Simulation summary

According to DFT (r2SCAN), GaMn2Zn (P4/mmm, No. 123) has a convex hull distance ΔE_hull of 0.0 meV per atom, a cohesive energy (E_coh) of 2.88 eV atom⁻¹, a density of states at the Fermi level of 0.40 per eV per atom, a bare Sommerfeld coefficient of 3.72 mJ/(mol K²) and a calculated density of 7.14 g/cm3. At the DFT (r2SCAN) level, La2RuIr3As4 (P-4m2) shows a convex hull distance ΔE_hull of 1 meV per atom, a cohesive energy (E_coh) of 5.61 eV atom⁻¹, a density of states at the Fermi level of 0.40 per eV per atom, a bare Sommerfeld coefficient of 9.4 mJ/(mol K²), a calculated density of 11.19 g/cm3 and a formation energy with SOC of -0.905 eV atom⁻¹. According to DFT (r2SCAN), CoGaLa2Sn (P4/mmm, No. 123) has a convex hull distance ΔE_hull of 162 meV per atom, a cohesive energy (E_coh) of 4.27 eV atom⁻¹, a density of states at the Fermi level of 0.48 per eV per atom, a bare Sommerfeld coefficient of 5.60 mJ/(mol K²), a calculated density of 6.83 g/cm3 and a formation energy with SOC of -0.530 eV atom⁻¹. At the DFT (r2SCAN) level, Al3NbSc6 (P21/m, No. 11) shows a convex hull distance ΔE_hull of 87 meV per atom, a cohesive energy (E_coh) of 4.39 eV atom⁻¹, a density of states at the Fermi level of 0.82 per eV per atom, a bare Sommerfeld coefficient of 19.4 mJ/(mol K²) and a calculated density of 3.56 g/cm3. According to DFT (r2SCAN), V3Rh2Pt3 (Immm) has a convex hull distance ΔE_hull of 34 meV per atom, a cohesive energy (E_coh) of 5.79 eV atom⁻¹, a density of states at the Fermi level of 0.65 per eV per atom, a bare Sommerfeld coefficient of 12.16 mJ/(mol K²), a calculated density of 13.82 g/cm3 and a formation energy with SOC of -0.539 eV atom⁻¹. At the DFT (r2SCAN) level, Co6Fe5Ga (Immm, No. 71) shows a convex hull distance ΔE_hull of 0.0 meV per atom, a cohesive energy (E_coh) of 4.78 eV atom⁻¹, a density of states at the Fermi level of 0.18 per eV per atom, a bare Sommerfeld coefficient of 5.0 mJ/(mol K²) and a calculated density of 8.47 g/cm3. At the DFT (r2SCAN) level, Ir2Ni (I4/mmm, No. 139) shows a convex hull distance ΔE_hull of 55 meV per atom, a cohesive energy (E_coh) of 6.26 eV atom⁻¹, a density of states at the Fermi level of 1.00 per eV per atom, a bare Sommerfeld coefficient of 7.08 mJ/(mol K²), a calculated density of 18.8 g/cm3 and a formation energy with SOC of 0.029 eV atom⁻¹. According to DFT (r2SCAN), Al12Ru4Tb3 (P63/mmc, No. 194) has a convex hull distance ΔE_hull of 0.0 meV per atom, a density of states at the Fermi level of 0.38 per eV per atom, a bare Sommerfeld coefficient of 17.1 mJ/(mol K²), a calculated density of 6.30 g/cm3 and a M_tot (excl. 4f) of 0.76 μB per formula unit. According to DFT (r2SCAN), Ti2Ta2In (I4/mmm) has a convex hull distance ΔE_hull of 0.0 meV per atom, a cohesive energy (E_coh) of 5.69 eV atom⁻¹, a density of states at the Fermi level of 0.91 per eV per atom, a bare Sommerfeld coefficient of 10.70 mJ/(mol K²), a calculated density of 10.44 g/cm3 and a formation energy with SOC of -0.153 eV atom⁻¹. At the DFT (r2SCAN) level, Ga4Ir2LaY (Amm2, No. 38) shows a convex hull distance ΔE_hull of 63 meV per atom, a cohesive energy (E_coh) of 5.00 eV atom⁻¹, a density of states at the Fermi level of 0.65 per eV per atom, a bare Sommerfeld coefficient of 12.16 mJ/(mol K²), a calculated density of 9.56 g/cm3 and a formation energy with SOC of -0.787 eV atom⁻¹. At the DFT (r2SCAN) level, Fe5Rh6Cu (Cmmm) shows a convex hull distance ΔE_hull of 0.0 meV per atom, a cohesive energy (E_coh) of 5.22 eV atom⁻¹, a density of states at the Fermi level of 0.18 per eV per atom, a bare Sommerfeld coefficient of 5.2 mJ/(mol K²) and a calculated density of 9.99 g/cm3. At the DFT (r2SCAN) level, Mn9Mo2Sc (C2, No. 5) shows a convex hull distance ΔE_hull of 132 meV per atom, a cohesive energy (E_coh) of 3.60 eV atom⁻¹, a density of states at the Fermi level of 0.64 per eV per atom, a bare Sommerfeld coefficient of 18.1 mJ/(mol K²) and a calculated density of 6.89 g/cm3. According to DFT (r2SCAN), Nb2PtV3 (P63/mmc, No. 194) has a convex hull distance ΔE_hull of 10 meV per atom, a cohesive energy (E_coh) of 5.78 eV atom⁻¹, a density of states at the Fermi level of 0.95 per eV per atom, a bare Sommerfeld coefficient of 13.38 mJ/(mol K²), a calculated density of 9.66 g/cm3 and a formation energy with SOC of -0.360 eV atom⁻¹. At the DFT (r2SCAN) level, C7Lu5Re2 (Cmmm, No. 65) shows a convex hull distance ΔE_hull of 0.0 meV per atom, a cohesive energy (E_coh) of 6.98 eV atom⁻¹, a density of states at the Fermi level of 0.19 per eV per atom, a bare Sommerfeld coefficient of 6.4 mJ/(mol K²), a calculated density of 11.89 g/cm3 and a formation energy with SOC of -0.541 eV atom⁻¹. At the DFT (r2SCAN) level, RuS6Ta3 (P6322, No. 182) shows a convex hull distance ΔE_hull of 9 meV per atom, a cohesive energy (E_coh) of 5.93 eV atom⁻¹, a density of states at the Fermi level of 0.36 per eV per atom, a bare Sommerfeld coefficient of 8.4 mJ/(mol K²), a calculated density of 8.10 g/cm3 and a formation energy with SOC of -1.137 eV atom⁻¹. According to DFT (r2SCAN), Au7Ga4La3 (C2/m, No. 12) has a convex hull distance ΔE_hull of 51 meV per atom, a cohesive energy (E_coh) of 4.08 eV atom⁻¹, a density of states at the Fermi level of 0.55 per eV per atom, a bare Sommerfeld coefficient of 18.2 mJ/(mol K²), a calculated density of 11.75 g/cm3 and a formation energy with SOC of -0.733 eV atom⁻¹.